DFT results

* ordered GaTe0.5Se0.5 (P-3m1): HSE06+D3(BJ) electron effective mass m* 0.14 m₀
* La4N2TeSe2 (C2/m): r2SCAN+rVV10 electron effective mass m* 0.70 m₀
* HfRuI6 (P-31m): r2SCAN+rVV10 electron effective mass m* 1.40 m₀
* AsFCl2 (Cm): r2SCAN+D3(BJ) (remark: doubtful: it relaxed to a cell whose proportions differ from the given one's by over 8%) electron effective mass m* 1.11 m₀